Simulation summary

crystal  method  B_static [GPa]  B(0 K) [GPa]  B(300 K) [GPa]  isobaric heat capacity at room temperature [J/(mol K)]  gravimetric heat capacity (T = 300 K) [kJ/(kg K)]
orthorhombic BaCu2S2  r2SCAN  73  71  66  124.0  0.377